Computed values

DFT-PBEsol run on rhombohedral ordered In₀.₆Al₀.₄As (R3m), at p = 3 GPa (remark: without LO-TO splitting) finished: highest optical phonon frequency at Γ = 375 cm⁻¹
DFT (r2SCAN) run on rhombohedral HfTi₄Ta₃N₈ (R-3m) finished: average Bader charge of Hf = 2.08 e, average Bader charge of Ti = 1.79 e, average Bader charge of Ta = 1.99 e, average Bader charge of N = -1.90 e